Calculated properties

BaMnSi in P4/nmm by r2SCAN+rVV10 -> hull distance 0.0 meV atom⁻¹, atomization energy per atom 3.93 eV per atom, density of states at the Fermi energy 0.16 per eV per atom, bare linear specific-heat coefficient γb 1.17 mJ/(mol K²), theoretical density 4.78 g/cm^3
Te0.56Ge0.24In0.2 glass by r2SCAN+rVV10 (remark: a learned potential made the glass) -> phonon entropy Sph (T = 300 K) 5.69 k_B per atom, zero-point energy (ZPE) 19.3 meV atom⁻¹